the TiNb2Ga4(101) surface (I4/mmm) (4.2 Å thick film) was studied in DFT-PBEsol, where its calculated band gap equals 0.0 eV.

MgCd2Se3 (P63mc) was studied in GW (G₀W₀@r²SCAN), where its calculated band gap equals 2.2 eV.